AlB2-type tantalum diboride by Eliashberg theory (on r2SCAN's linear response, with PBEsol's spin-orbit correction) -> coherence length without defects in r2SCAN, with any correction for spin-orbit coupling 37 nm, product of λ and the phonons' mean square energy in r2SCAN, with any correction for spin-orbit coupling 1664 meV², logarithmic mean energy of the phonons that couple in r2SCAN, with any correction for spin-orbit coupling 19.0 meV